Calculated properties

Calculations on TlPuGeS4 (P-1) with r²SCAN+rVV10 yield a thallium 6s occupation number per atom of 1.9, a centroid of the occupied Tl 6s PDOS (E_VBM = 0) of -4.62 eV, a thallium 6p occupation number per atom of 0.8, a plutonium 6d occupation number per atom of 1.9, a plutonium 5f occupation number per atom of 5.3 and a centroid of the occupied Pu 5f PDOS (E_VBM = 0) of -0.67 eV. Calculations on ZnTi(BO3)2 (P21/c) with DFT (r2SCAN) yield an oxygen 2p occupation number per atom of 5.0 and a centroid of the occupied O 2p PDOS (E_VBM = 0) of -3.08 eV. Calculations on Ag5 La6 Pt1 (Cmmm, No. 65) with DFT (r2SCAN) yield a lanthanum 5d occupation number per atom of 2.2, an occupied La 5d band centre relative to EF of -1.89 eV, a lanthanum 4f occupation number per atom of 0.2, an occupied La 4f band centre relative to EF of -1.72 eV, a platinum 5d occupation number per atom of 8.9 and an occupied Pt 5d band centre relative to EF of -3.43 eV. With DFT (r2SCAN), we obtain for Pd2Cu5Au (I4/mmm) a palladium 4d occupation number per atom of 9.5, an occupied Pd 4d band centre relative to EF of -2.77 eV, a copper 3d occupation number per atom of 9.8, an occupied Cu 3d band centre relative to EF of -2.37 eV, a gold 5d occupation number per atom of 9.7 and an occupied Au 5d band centre relative to EF of -4.97 eV. With DFT (r2SCAN), we obtain for Pd2 Ti1 (I4/mmm, No. 139) a titanium 3d occupation number per atom of 2.7, an occupied Ti 3d band centre relative to EF of -2.19 eV, a palladium 4d occupation number per atom of 9.3 and an occupied Pd 4d band centre relative to EF of -3.25 eV. With DFT (r2SCAN), we obtain for Ba2 In2 Zn3 (C2/m, No. 12) an indium 5p occupation number per atom of 3.1 and an occupied In 5p band centre relative to EF of -1.90 eV. With DFT (r2SCAN), we obtain for SrLaGa (Pnma) a gallium 4p occupation number per atom of 2.8 and an occupied Ga 4p band centre relative to EF of -1.20 eV. Calculations on Ba1 In2 Pt3 (P6/mmm, No. 191) with DFT (r2SCAN) yield an indium 5p occupation number per atom of 2.3 and an occupied In 5p band centre relative to EF of -3.66 eV. Calculations on Ho(SO4)(OH) (P21/c) with DFT (r2SCAN) yield an oxygen 2p occupation number per atom of 4.9 and a centroid of the occupied O 2p PDOS (E_VBM = 0) of -2.75 eV. With DFT (r2SCAN), we obtain for Zr2Ni2Si (C2/c) a zirconium 4d occupation number per atom of 3.1, an occupied Zr 4d band centre relative to EF of -2.16 eV, a nickel 3d occupation number per atom of 8.8, an occupied Ni 3d band centre relative to EF of -2.48 eV, a silicon 3p occupation number per atom of 3.2 and an occupied Si 3p band centre relative to EF of -3.61 eV. Calculations on BiAl2SbO8 (Cmmm) with DFT (r2SCAN) yield a bismuth 6s occupation number per atom of 1.0, a centroid of the occupied Bi 6s PDOS (E_VBM = 0) of -9.64 eV, a bismuth 6p occupation number per atom of 1.1, a centroid of the occupied Bi 6p PDOS (E_VBM = 0) of -4.84 eV, an aluminum 3p occupation number per atom of 0.7 and a centroid of the occupied Al 3p PDOS (E_VBM = 0) of -4.08 eV. Calculations on KTl3Mo2O8 (P-3m1) with DFT (r2SCAN) yield a molybdenum 4d occupation number per atom of 3.5, a centroid of the occupied Mo 4d PDOS (E_VBM = 0) of -3.99 eV, an oxygen 2p occupation number per atom of 4.8 and a centroid of the occupied O 2p PDOS (E_VBM = 0) of -2.26 eV. With r²SCAN+U, we obtain for CsK2Fe3(P2O7)2Cl (P-1) a phosphorus 3p occupation number per atom of 1.1, a centroid of the occupied P 3p PDOS (E_VBM = 0) of -6.89 eV, an oxygen 2p occupation number per atom of 5.1, a centroid of the occupied O 2p PDOS (E_VBM = 0) of -4.63 eV, a chlorine 3p occupation number per atom of 5.7 and a centroid of the occupied Cl 3p PDOS (E_VBM = 0) of -2.35 eV. With DFT (r2SCAN), we obtain for Sn1 Y4 Zn3 (R-3m, No. 166) a tin 5p occupation number per atom of 3.3 and an occupied Sn 5p band centre relative to EF of -2.40 eV. With DFT (r2SCAN), we obtain for Mo1 Nb1 S3 (P21/m, No. 11) a niobium 4d occupation number per atom of 4.1, an occupied Nb 4d band centre relative to EF of -3.23 eV, a molybdenum 4d occupation number per atom of 5.1, an occupied Mo 4d band centre relative to EF of -3.54 eV, a sulfur 3p occupation number per atom of 4.4 and an occupied S 3p band centre relative to EF of -4.38 eV. Calculations on Ba6 Ga4 La2 O15 (Cc, No. 9) with DFT (r2SCAN) yield a gallium 4s occupation number per atom of 0.5, a centroid of the occupied Ga 4s PDOS (E_VBM = 0) of -4.95 eV, a gallium 4p occupation number per atom of 0.8, a centroid of the occupied Ga 4p PDOS (E_VBM = 0) of -2.75 eV, an oxygen 2p occupation number per atom of 5.1 and a centroid of the occupied O 2p PDOS (E_VBM = 0) of -1.49 eV. Calculations on Cr1 Nb2 Sb5 Ti8 (I422, No. 97) with DFT (r2SCAN) yield an antimony 5s occupation number per atom of 1.5, an occupied Sb 5s band centre relative to EF of -10.51 eV, an antimony 5p occupation number per atom of 3.7 and an occupied Sb 5p band centre relative to EF of -3.96 eV. With DFT (r2SCAN), we obtain for In2 La5 Ni1 (Pbam, No. 55) an indium 5s occupation number per atom of 1.2, an occupied In 5s band centre relative to EF of -5.18 eV, an indium 5p occupation number per atom of 2.2 and an occupied In 5p band centre relative to EF of -1.07 eV. With r²SCAN+rVV10, we obtain for Ag1 In3 P2 Se2 (P-4m2, No. 115) a silver 4d occupation number per atom of 9.8, a centroid of the occupied Ag 4d PDOS (E_VBM = 0) of -3.25 eV, an indium 5s occupation number per atom of 1.0, a centroid of the occupied In 5s PDOS (E_VBM = 0) of -6.37 eV, an indium 5p occupation number per atom of 1.6 and a phosphorus 3p occupation number per atom of 3.9. With DFT (r2SCAN), we obtain for Eu1 In1 Pt4 (F-43m, No. 216) a europium 5d occupation number per atom of 2.1, an occupied Eu 5d band centre relative to EF of -3.62 eV, a europium 4f occupation number per atom of 6.7, an occupied Eu 4f band centre relative to EF of -0.25 eV, a platinum 5d occupation number per atom of 8.9 and an occupied Pt 5d band centre relative to EF of -3.28 eV. With DFT (r2SCAN), we obtain for Pd2 Sn2 Ta1 Y1 (Pmn21, No. 31) a tin 5s occupation number per atom of 1.4, a centroid of the occupied Sn 5s PDOS (E_VBM = 0) of -7.64 eV, a tin 5p occupation number per atom of 3.0 and a centroid of the occupied Sn 5p PDOS (E_VBM = 0) of -2.53 eV. Calculations on Co3 P2 Sr1 (C2/m, No. 12) with DFT (r2SCAN) yield a cobalt 3d occupation number per atom of 8.0, an occupied Co 3d band centre relative to EF of -2.16 eV, a phosphorus 3p occupation number per atom of 4.0 and an occupied P 3p band centre relative to EF of -4.54 eV. Calculations on Ir4 P1 Si1 (P4/mmm, No. 123) with DFT (r2SCAN) yield an iridium 5d occupation number per atom of 8.0, an occupied Ir 5d band centre relative to EF of -3.10 eV, a silicon 3p occupation number per atom of 2.8, an occupied Si 3p band centre relative to EF of -5.10 eV, a phosphorus 3p occupation number per atom of 3.3 and an occupied P 3p band centre relative to EF of -6.42 eV. With r²SCAN+rVV10, we obtain for C13H20O4 (C2, No. 5) a carbon 2p occupation number per atom of 2.8, a centroid of the occupied C 2p PDOS (E_VBM = 0) of -4.02 eV, a hydrogen 1s occupation number per atom of 0.7, a centroid of the occupied H 1s PDOS (E_VBM = 0) of -4.09 eV, an oxygen 2p occupation number per atom of 4.5 and a centroid of the occupied O 2p PDOS (E_VBM = 0) of -3.30 eV. Calculations on In2 Ir1 Mg1 O6 (R3, No. 146) with DFT (r2SCAN) yield an indium 5s occupation number per atom of 0.6, a centroid of the occupied In 5s PDOS (E_VBM = 0) of -6.16 eV, an indium 5p occupation number per atom of 0.7, a centroid of the occupied In 5p PDOS (E_VBM = 0) of -4.87 eV, an iridium 5d occupation number per atom of 6.7 and a centroid of the occupied Ir 5d PDOS (E_VBM = 0) of -3.28 eV. Calculations on Co4 Zn3 (I4/mmm, No. 139) with DFT (r2SCAN) yield a cobalt 3d occupation number per atom of 7.9, an occupied Co 3d band centre relative to EF of -2.61 eV, a zinc 3d occupation number per atom of 10 and an occupied Zn 3d band centre relative to EF of -7.78 eV. Calculations on Np3 P4 Rh4 (Immm, No. 71) with DFT (r2SCAN) yield a neptunium 6d occupation number per atom of 2.6, a neptunium 5f occupation number per atom of 4.1, an occupied Np 5f band centre relative to EF of -0.88 eV, a rhodium 4d occupation number per atom of 8.3, an occupied Rh 4d band centre relative to EF of -2.94 eV and a phosphorus 3p occupation number per atom of 3.4. With r²SCAN+U, we obtain for Ba2 O6 Pu1 Tc1 (Fm-3m, No. 225) a barium 5p occupation number per atom of 5.9, a centroid of the occupied Ba 5p PDOS (E_VBM = 0) of -12.53 eV, a plutonium 6d occupation number per atom of 1.5, a centroid of the occupied Pu 6d PDOS (E_VBM = 0) of -4.21 eV, a plutonium 5f occupation number per atom of 4.8 and a centroid of the occupied Pu 5f PDOS (E_VBM = 0) of -2.04 eV. With DFT (r2SCAN), we obtain for In1 Mg3 Sn1 (P21/m, No. 11) a tin 5p occupation number per atom of 3.3 and an occupied Sn 5p band centre relative to EF of -2.88 eV. With DFT (r2SCAN), we obtain for Au1 Ca3 In3 Si2 (P-62m, No. 189) a silicon 3p occupation number per atom of 3.6 and an occupied Si 3p band centre relative to EF of -2.45 eV. Calculations on Bi1 F1 Sr2 (Cmce, No. 64) with r²SCAN+rVV10 yield a bismuth 6s occupation number per atom of 1.8, a centroid of the occupied Bi 6s PDOS (E_VBM = 0) of -10.06 eV, a bismuth 6p occupation number per atom of 4.9, a centroid of the occupied Bi 6p PDOS (E_VBM = 0) of -1.53 eV, a fluorine 2p occupation number per atom of 5.8 and a centroid of the occupied F 2p PDOS (E_VBM = 0) of -7.53 eV. With r²SCAN+rVV10, we obtain for C14H13N5O5S (P-1, No. 2) a nitrogen 2p occupation number per atom of 3.5, a centroid of the occupied N 2p PDOS (E_VBM = 0) of -5.57 eV, a sulfur 3p occupation number per atom of 1.5 and a centroid of the occupied S 3p PDOS (E_VBM = 0) of -7.88 eV.